Computed values

ScZr2 (space group P6/mmm)
functional: r²SCAN
C11: 165 GPa
C12: 52.4 GPa
C13: 36.2 GPa
C33: 176 GPa
C44: 45.0 GPa